When InAl4P4As [I-4] (in the GaAl4P4As lattice) is calculated with DD-r2SCANH, the theoretical min. direct gap is 2.922 eV. When NaBS2(10-11) [R-3c] is calculated with r2SCAN+rVV10, the surface energy γ is 0.28 J/m². When colquiriite-type LiCaCrF6 is calculated with r2SCAN+U, the root-mean-square displacement of lithium along the c axis at 298 K is 0.140 Å, the rms thermal displacement of Li atoms normal to the c axis at 298 K is 0.112 Å, the root-mean-square displacement of calcium along the c axis at 298 K is 0.081 Å, the rms thermal displacement of Ca atoms normal to the c axis at 298 K is 0.093 Å, the root-mean-square displacement of chromium along the c axis at 298 K is 0.085 Å and the rms thermal displacement of Cr atoms normal to the c axis at 298 K is 0.078 Å. We ran r²SCAN on NpAuGa [P63/mmc] and found that its magnetization M is 0.00 μ_B/atom. When GeIrSe [P21] is calculated with r²SCAN, the stiffness coefficient c11 is 267 GPa, the stiffness coefficient c12 is 78.5 GPa, the stiffness coefficient c13 is 78.0 GPa, the stiffness coefficient c22 is 319 GPa, the stiffness coefficient c23 is 74.1 GPa and the stiffness coefficient c33 is 282 GPa. We ran r2SCAN+rVV10 on Fm-3m Ag(100) on F-43m HfPdSn(100) (remark: this method failed a lab check: work of separation) and found that its W_sep is 2.12 J/m². When C12H10CuN2O6 [Cc] is calculated with HSE06, the largest magnitude of the magnetisation integrated over one Cu-centred atomic sphere is 0.75 Bohr magnetons. We ran HSE06 on MgZn3Hg2O6 [Pm] and found that its formation energy per atom is -1.23 eV per atom.